First-principles data

Formula  Space group  Method  Result
GdPdIn  #189  r2SCAN  ⟨q_Bader⟩(Gd) 1.53 e; ⟨q_Bader⟩(Pd) -1.33 e; ⟨q_Bader⟩(In) -0.19 e
elpasolite Rb2KScF6  Fm-3m  r2SCAN  ⟨q_Bader⟩(Rb) 0.92 e; ⟨q_Bader⟩(K) 0.88 e; ⟨q_Bader⟩(Sc) 2.22 e; ⟨q_Bader⟩(F) -0.82 e
Ba₂Ga₃Te₆O₁₆F₅  #127  r2SCAN  ⟨q_Bader⟩(Ba) 1.71 e; ⟨q_Bader⟩(Ga) 2.11 e; ⟨q_Bader⟩(Te) 2.41 e; ⟨q_Bader⟩(O) -1.26 e; ⟨q_Bader⟩(F) -0.81 e
AgAu14Al  P4/mmm  r2SCAN  ⟨q_Bader⟩(Ag) 0.30 e; ⟨q_Bader⟩(Au) -0.14 e; ⟨q_Bader⟩(Al) 1.71 e
BaSnSeS  #186  r2SCAN+rVV10  ⟨q_Bader⟩(Ba) 1.49 e; ⟨q_Bader⟩(Sn) 0.81 e; ⟨q_Bader⟩(Se) -1.06 e; ⟨q_Bader⟩(S) -1.24 e
Fe5CoSi2  P-4m2  r2SCAN  ⟨q_Bader⟩(Fe) 0.09 e; ⟨q_Bader⟩(Co) -0.32 e; ⟨q_Bader⟩(Si) -0.05 e
NaLi₂TiF₈  #10  r2SCAN  ⟨q_Bader⟩(Na) 0.92 e; ⟨q_Bader⟩(Li) 0.92 e; ⟨q_Bader⟩(Ti) 2.56 e; ⟨q_Bader⟩(F) -0.67 e
RhCu₃  #65  r2SCAN  ⟨q_Bader⟩(Rh) -0.34 e; ⟨q_Bader⟩(Cu) 0.11 e
Pd₈Bi₃Te  #8  r2SCAN  ⟨q_Bader⟩(Pd) -0.24 e; ⟨q_Bader⟩(Bi) 0.55 e; ⟨q_Bader⟩(Te) 0.24 e
Rb₆CdF₈  #225  r2SCAN  ⟨q_Bader⟩(Rb) 0.89 e; ⟨q_Bader⟩(Cd) 1.46 e; ⟨q_Bader⟩(F) -0.85 e
Ba₄Pt₂In₃  #12  r2SCAN  ⟨q_Bader⟩(Ba) 1.03 e; ⟨q_Bader⟩(Pt) -1.45 e; ⟨q_Bader⟩(In) -0.40 e
SrVF₅  #14  r2SCAN+U  ⟨q_Bader⟩(Sr) 1.76 e; ⟨q_Bader⟩(V) 2.12 e; ⟨q_Bader⟩(F) -0.78 e
C7H5ClN2O2  P-1  r2SCAN+rVV10  ⟨q_Bader⟩(C) 0.61 e; ⟨q_Bader⟩(H) 0.17 e; ⟨q_Bader⟩(O) -1.18 e; ⟨q_Bader⟩(N) -1.28 e; ⟨q_Bader⟩(Cl) -0.17 e
MnCuSb₂  #38  r2SCAN  ⟨q_Bader⟩(Mn) 0.62 e; ⟨q_Bader⟩(Cu) -0.14 e; ⟨q_Bader⟩(Sb) -0.24 e
CaLa₅Ga₆  #65  r2SCAN  ⟨q_Bader⟩(Ca) 1.31 e; ⟨q_Bader⟩(La) 1.20 e; ⟨q_Bader⟩(Ga) -1.22 e
Rb3AlO3  C2/m  r2SCAN  ⟨q_Bader⟩(Rb) 0.82 e; ⟨q_Bader⟩(Al) 2.52 e; ⟨q_Bader⟩(O) -1.66 e
Ba₂La₂NiW₂O₁₂  #166  r2SCAN+U  ⟨q_Bader⟩(Ba) 1.63 e; ⟨q_Bader⟩(La) 2.21 e; ⟨q_Bader⟩(Ni) 1.37 e; ⟨q_Bader⟩(W) 3.16 e; ⟨q_Bader⟩(O) -1.28 e
C₂₆H₂₂N₄O₂  #2  r2SCAN+rVV10  ⟨q_Bader⟩(C) 0.19 e; ⟨q_Bader⟩(H) 0.13 e; ⟨q_Bader⟩(O) -1.24 e; ⟨q_Bader⟩(N) -1.31 e
Na₆UMo₄O₁₈  #2  r2SCAN  ⟨q_Bader⟩(Na) 0.90 e; ⟨q_Bader⟩(U) 3.10 e; ⟨q_Bader⟩(Mo) 2.70 e; ⟨q_Bader⟩(O) -1.07 e
Ag₄Zn₂Al₅  #12  r2SCAN  ⟨q_Bader⟩(Ag) -1.11 e; ⟨q_Bader⟩(Zn) -0.19 e; ⟨q_Bader⟩(Al) 0.96 e
Cs2SCl4  I4/mmm  r2SCAN+rVV10  ⟨q_Bader⟩(Cs) 0.88 e; ⟨q_Bader⟩(S) 0.39 e; ⟨q_Bader⟩(Cl) -0.53 e
Ti₂InC  #194  r2SCAN  ⟨q_Bader⟩(Ti) 1.48 e; ⟨q_Bader⟩(In) -0.83 e; ⟨q_Bader⟩(C) -2.13 e
Cr₄Mn₂Zn₃C₃  #15  r2SCAN  ⟨q_Bader⟩(Cr) 0.99 e; ⟨q_Bader⟩(Mn) 0.81 e; ⟨q_Bader⟩(Zn) -0.32 e; ⟨q_Bader⟩(C) -1.54 e
Ga23O27N5  P1  r2SCAN  ⟨q_Bader⟩(Ga) 1.92 e; ⟨q_Bader⟩(O) -1.33 e; ⟨q_Bader⟩(N) -1.66 e
VNi5Pt6  Cmmm  r2SCAN  ⟨q_Bader⟩(V) 1.42 e; ⟨q_Bader⟩(Ni) 0.35 e; ⟨q_Bader⟩(Pt) -0.53 e
Fe₂Sb₃Te  #6  r2SCAN  ⟨q_Bader⟩(Fe) 0.14 e; ⟨q_Bader⟩(Sb) 0.00 e; ⟨q_Bader⟩(Te) -0.27 e
La₂NiAu  #11  r2SCAN  ⟨q_Bader⟩(La) 1.32 e; ⟨q_Bader⟩(Ni) -1.15 e; ⟨q_Bader⟩(Au) -1.50 e
SrAgScSe₃  #62  r2SCAN  ⟨q_Bader⟩(Ag) 0.13 e; ⟨q_Bader⟩(Sr) 1.53 e; ⟨q_Bader⟩(Sc) 1.81 e; ⟨q_Bader⟩(Se) -1.16 e
orthorhombic CoP  -  r2SCAN  ⟨q_Bader⟩(Co) 0.25 e; ⟨q_Bader⟩(P) -0.25 e
C₂H₆P₂S₆  #14  r2SCAN+rVV10  ⟨q_Bader⟩(C) -0.16 e; ⟨q_Bader⟩(H) 0.08 e; ⟨q_Bader⟩(P) 1.64 e; ⟨q_Bader⟩(S) -0.57 e
Pt₉AgGa₂  #123  r2SCAN  ⟨q_Bader⟩(Pt) -0.26 e; ⟨q_Bader⟩(Ag) 0.33 e; ⟨q_Bader⟩(Ga) 1.03 e
Ta2NbCr  P4/mmm  r2SCAN  ⟨q_Bader⟩(Ta) 0.11 e; ⟨q_Bader⟩(Nb) 0.06 e; ⟨q_Bader⟩(Cr) -0.28 e